Calculated properties

Calculations on TiPdZn6 (space group P4/mmm) with DFT (r2SCAN) yield a K_0 of 121 GPa. With r2SCAN+rVV10, we obtain for orthorhombic ScAlN2(110) [wurtzite (10-10)] covered by cubic Ba3SnO(110) (remark: this method failed a lab check: work of separation) a work of separation of 1.20 J/m^2. Calculations on NaSrBO3 (space group P21/c) with DFT (r2SCAN) yield a K_0 of 80 GPa. With r2SCAN with HSE06's shift, we obtain for amorphous In2O3-SnO2-Ga2O3 (molar ratio 28:48.5:23.5) (remark: a learned potential made the glass) a refractive index n at λ = 633 nm of 2.043. With Boltzmann equation in the hybrid HSE06, we obtain for BaCa2O3 (space group P-3m1) (temperature: 300) an average κ_L at 300 K (HSE06, BTE) of 3.84 W m-1 K-1, a lowest principal lattice thermal conductivity (LTC) at 300 K from an HSE06 phonon BTE calculation of 3.28 W m-1 K-1, a HSE06 Boltzmann-transport lattice thermal conductivity anisotropy (highest/lowest direction) at 300 K of 1.26, a mean frequency-normalised phonon linewidth at 300 K from HSE06 Boltzmann transport of 3.64 % and a κ_C/(κ_P + κ_C) at 300 K (phonon BTE, HSE06) of 7.94 %. With r2SCAN+rVV10, we obtain for Sb4S3 (space group R-3m) an average DOS within approximately ±0.4 eV of the Fermi level of 0.096 states/eV per atom. With r2SCAN+rVV10, we obtain for silicon ditelluride (space group P2_1/c) an electron occupation of the 3p subshell per silicon atom of 2.5, an electron occupation of the 5s subshell per tellurium atom of 1.8, a mean energy of the filled tellurium 5s states measured from the valence band edge of -10.71 eV, an electron occupation of the 5p subshell per tellurium atom of 4.2 and a mean energy of the filled tellurium 5p states measured from the valence band edge of -2.32 eV. With r2SCAN+rVV10, we obtain for Mg2P2Se6 (space group C2/m) (at 600 K) a median MFP of heat-carrying phonons of 28 nm, a median phonon group velocity (heat-carrying modes) of 2.4 km/s and a median lifetime of the phonons responsible for heat conduction of 9.8 ps. Calculations on an interstitial H atom (H_i) in MgZnSn2As4 (space group I-4) with r2SCAN+rVV10 with HSE06 band edges (remark: further charges may be stable) yield a (1+/1−) level relative to the valence band maximum of 0.91 eV and a (1+/1−) level's depth below the conduction band minimum of 0.06 eV. Calculations on CaNi2SiAs (space group I4mm) with DFT (r2SCAN) yield a minimum Ni–Si interatomic distance of 2.28 Å, a minimum Ni–As interatomic distance of 2.37 Å and a minimum Ca–As interatomic distance of 3.07 Å. Calculations on CoNi3 (space group R-3m) (+2.4% biaxial strain in the (0001) plane) with DFT-PBEsol yield a net magnetization of 0.9 μB per atom. As measured, unstrained Co0.25Ni0.75 (alloy, fcc, Fm-3m) has a saturation moment per atom of 0.876 μB (298 K). Calculations on the (211) La5Sn3 surface (space group I4/mcm) (La termination above La and La) with DFT (r2SCAN) yield an outward displacement of the outermost La atoms relative to the slab centre of -0.44 Å.